{"compound": "O6TaTi2", "space_group": "No. 136", "method": "r²SCAN+D3(BJ)-ATM", "cell volume (18 atoms) [Å³]": 196.6}
{"compound": "Ni3Ti2", "space_group": "No. 139", "method": "r²SCAN", "cell volume V [Å³]": 126.4, "number of atoms in the cell": 10, "volume per atom [Å³]": 12.64}
{"compound": "InSi", "space_group": "P-3m1", "method": "r²SCAN", "unit cell volume [Å³]": 100.2, "number of atoms in the cell": 4}
{"compound": "Pb4SSeTe2", "space_group": "C2/m", "method": "r²SCAN", "unit cell volume [Å³]": 500.7, "number of formula units Z": 2}
{"compound": "S", "space_group": "No. 166", "method": "PBEsol+D3", "unit cell volume (hexagonal axes, 6 atoms) [Å³]": 120.5, "volume per atom [Å³]": 20.09}
{"compound": "BLi2P2Rb", "space_group": "No. 139", "method": "LAK", "conventional cell volume (12 atoms) [Å³]": 259.0}
{"compound": "Ge8InNi6TlY4", "space_group": "No. 121", "method": "r²SCAN+rVV10", "conventional cell volume [Å³]": 682.7, "number of atoms in the cell": 40}
{"compound": "LiSbTi2O6", "space_group": "R3", "method": "PBE", "volume of the unit cell (hexagonal axes) [Å³]": 352.8, "number of formula units Z": 3}
{"compound": "tetragonal LaO4V", "method": "mBEEF", "volume of the conventional unit cell (24 atoms) [Å³]": 365.4, "volume per atom [Å³]": 15.22}
{"compound": "half-Heusler MgPtSb", "space_group": "F-43m", "method": "r²SCAN", "unit cell volume (Z = 4) [Å³]": 248.7}
{"compound": "rock-salt CNb", "method": "r²SCAN+rVV10", "volume of the conventional unit cell (Z = 4) [Å³]": 89.68, "volume per atom [Å³]": 11.21}
{"compound": "Ca2MgNP", "space_group": "No. 123", "method": "MS1", "volume of the conventional unit cell (Z = 1) [Å³]": 95.10, "volume per atom [Å³]": 19.02}
{"compound": "AgAsLi2S4", "space_group": "No. 121", "method": "PBEsol", "volume of the unit cell [Å³]": 324.8, "number of atoms in the cell": 16}
{"compound": "Na3AsS4", "space_group": "Pmn21", "method": "PBEsol", "unit cell volume (Z = 2) [Å³]": 430.1}
{"compound": "AuNi6Pt", "space_group": "No. 123", "method": "PET-OMat-S (machine-learned potential)", "cell volume [Å³]": 98.69, "number of formula units Z": 1}
{"compound": "ordered Ag2Si0.5Ge0.5S3", "space_group": "No. 8", "method": "PET-OMAD-S (machine-learned potential)", "cell volume V (24 atoms) [Å³]": 505.2, "volume per atom [Å³]": 21.05}
{"compound": "CoSe3Y4", "space_group": "No. 13", "method": "r²SCAN", "cell volume [Å³]": 387.4, "number of atoms in the cell": 16}
{"compound": "AlGaIn5N7", "space_group": "No. 160", "method": "PET-OMAD-S (machine-learned potential)", "conventional cell volume (hexagonal axes) [Å³]": 483.5, "number of formula units Z": 3}
{"compound": "Ga7Li2", "space_group": "No. 8", "method": "r²SCAN", "cell volume (36 atoms) [Å³]": 680.0, "volume per atom [Å³]": 18.89}
{"compound": "Ba24CrO36Sr11", "space_group": "No. 6", "method": "r²SCAN0", "unit cell volume [Å³]": 1407, "number of atoms in the cell": 72}
{"compound": "AsTa", "space_group": "No. 187", "method": "PET-OMat-S (machine-learned potential)", "unit cell volume [Å³]": 35.25, "number of formula units Z": 1, "volume per atom [Å³]": 17.63}
{"compound": "ordered BeSiP1.5Sb0.5", "space_group": "No. 5", "method": "N12", "unit cell volume (16 atoms) [Å³]": 281.6, "volume per atom [Å³]": 17.60}
{"compound": "C2N2Nb3W", "space_group": "No. 156", "method": "r²SCAN", "conventional cell volume (Z = 1) [Å³]": 85.73}
{"compound": "Cu3O6W", "space_group": "No. 1", "method": "r²SCAN", "unit cell volume [Å³]": 122.4, "number of formula units Z": 1}
{"compound": "AuCoP2Sr2", "space_group": "No. 187", "method": "WC", "volume of the conventional unit cell [Å³]": 127.7, "number of atoms in the cell": 6}
{"compound": "C10H18N2S2", "space_group": "No. 15", "method": "r²SCAN+rVV10", "cell volume V (128 atoms) [Å³]": 1175}
{"compound": "CdO6SnZn3", "space_group": "No. 160", "method": "PBEsol0+SOC", "volume of the conventional unit cell (hexagonal axes) [Å³]": 403.8, "number of atoms in the cell": 33}
{"compound": "FeB-type SiTi", "method": "vdW-DF-cx", "unit cell volume [Å³]": 117.1, "number of atoms in the cell": 8}
{"compound": "BiO4Y", "space_group": "No. 15", "method": "PBEsol", "volume of the unit cell (Z = 4) [Å³]": 313.2, "volume per atom [Å³]": 13.05}
{"compound": "C2Mo3NTa3", "space_group": "No. 143", "method": "PBEsol", "unit cell volume (9 atoms) [Å³]": 115.0}
{"compound": "Ca2Pd2Sr", "space_group": "No. 15", "method": "r²SCAN", "conventional cell volume [Å³]": 581.2, "number of formula units Z": 4}
{"compound": "NbPSe", "space_group": "No. 71", "method": "PBEsol", "volume of the conventional unit cell [Å³]": 204.3, "number of atoms in the cell": 12}